Computed values

With PET-MAD (a learned potential that was trained on r2SCAN), at its own relaxed structure and not DFT's, we obtain for CsCl-type CsI (Pm$\bar{3}$m) a volume of the conventional unit cell (Z = 1) of 97.12 Å³.
Calculations on TiRhAg2 (I4/mmm) with PET-OMat-S (machine-learned potential) yield a volume of the conventional unit cell (8 atoms) of 127.9 Å³.
With PBEsol, we obtain for Cs2AuInCl6 (P4/mmm) a volume of the conventional unit cell (Z = 1) of 285.0 Å³.
Calculations on Ta2Nb3Ag (Cmmm) with r2SCAN+rVV10 yield a volume of the conventional unit cell (Z = 2) of 212.1 Å³.
Calculations on La$_{2}$InGaO$_{6}$ (R$\bar{3}$) with r2SCAN-L (remark: doubtful: the cell isn't fully relaxed) yield a volume of the conventional unit cell (hexagonal axes) of 389.9 Å³, a number of formula units Z of 3 and a volume per atom of 13.00 Å³.
Calculations on GeNbO (Cmcm) with r²SCAN yield a volume of the conventional unit cell of 170.4 Å³, a number of atoms in the cell of 12 and a volume per atom of 14.20 Å³.
With r²SCAN, we obtain for PuSn$_{2}$ (P6/mmm) a volume of the conventional unit cell of 78.82 Å³ and a number of formula units Z of 1.
With LDA, we obtain for InAlO3 (C2/m) a volume of the conventional unit cell of 213.0 Å³ and a number of atoms in the cell of 20.
Calculations on Ta$_{5}$Ge$_{3}$ (I4/mcm) with BEEF-vdW yield a volume of the conventional unit cell of 538.2 Å³ and a number of formula units Z of 4.
Calculations on NbZn$_{2}$ (P6/mmm) with WC yield a volume of the conventional unit cell (Z = 1) of 44.74 Å³ and a volume per atom of 14.91 Å³.
With LDA, we obtain for rock-salt ZnSe a volume of the conventional unit cell (8 atoms) of 141.4 Å³.
With HSE06, we obtain for CdCN$_{2}$ (R$\bar{3}$m) a volume of the conventional unit cell (hexagonal axes) of 160.0 Å³ and a number of formula units Z of 3.